crystal & space group & case & method & result & expt. \\
\hline
L12-ordered Pt$_{3}$Cr & - & - & HSE06 & density of states within about 0.4 eV of the Fermi level 0.908 states/eV per atom; spin polarisation near the Fermi level 42.08 %; largest spin moment on one atom 3.396 μB & ordered moment = 2.22 μB (for Cr, 300 K, ordered alloy) \\
SnPtPd$_{2}$ & P4/mmm & - & r2SCAN & density of states within about 0.4 eV of the Fermi level 0.327 states/eV per atom; highest zone-centre vibration of the computed cell 204.3 cm⁻¹; energy of mixing from Pt3Sn and Pd3Sn in the Pm-3m structure -16.31 meV/atom & - \\
Ir3Rh & P4/mmm & neutral Ir vacancy (next to 12 Ir), 32-atom cell & PBEsol & density of states within about 0.4 eV of the Fermi level 1.062 states/eV per atom & - \\
V$_{3}$Nb$_{5}$C$_{3}$N$_{5}$ & P3m1 & Hf substituting for Nb ($\mathrm{Hf_{Nb}}$) (site 1 of 5), 5% Hf substitution & MS-PBEl & density of states within about 0.4 eV of the Fermi level 0.523 states/eV per atom & - \\
TaMo$_{2}$VSe$_{8}$ & P3m1 & uniaxially strained by -0.75% along [11$\bar{2}$0] & rev-vdW-DF2 & density of states within about 0.4 eV of the Fermi level 0.330 states/eV per atom; spin polarisation near the Fermi level -8.88 %; largest spin moment on one atom 0.852 μB; energy relative to the unstrained cell 0.568 meV/atom; uniaxial stress, positive in tension -1.120 GPa & - \\
Ti6MoWCo4 & I4/mmm & - & r2SCAN & density of states within about 0.4 eV of the Fermi level 0.879 states/eV per atom; highest zone-centre vibration of the computed cell 325.2 cm⁻¹; energy of mixing from Ti3WCo2 and Ti3MoCo2 in the P4/mmm structure 1.824 meV/atom & - \\
FeVTa & P4/nbm & - & r2SCAN & density of states within about 0.4 eV of the Fermi level 1.235 states/eV per atom & - \\
Pt$_{6}$MnTa & P4/mmm & - & r2SCAN & density of states within about 0.4 eV of the Fermi level 0.469 states/eV per atom; spin polarisation near the Fermi level 10.69 %; largest spin moment on one atom 4.209 μB & - \\